Simulation summary

KTa3S6 (space group P-62m), wavelength: 555, thickness: 200 | PBEsol | reflectance contrast between polarisations at 555 nm 11 points